Calculated properties

Mn$_{6}$SiGe$_{2}$ in P$\bar{6}$2m | PBEsol+DMFT | largest lasting magnetic moment of any d shell in the paramagnetic regime 2.884 μ_B | maximum equal-time d-shell moment 3.193 μ_B